Q: What does r2SCAN+rVV10 give for the 121Sb Mössbauer spectrum of Sr₂LaIn₂Sb₄ [C2/m]?
A: The average isomer shift relative to InSb is 0.11 mm/s.

Q: What does r2SCAN give for the 121Sb Mössbauer spectrum of La₄FeSb₂S₁₀ [Pbcm]?
A: The average isomer shift relative to InSb is -4.28 mm/s.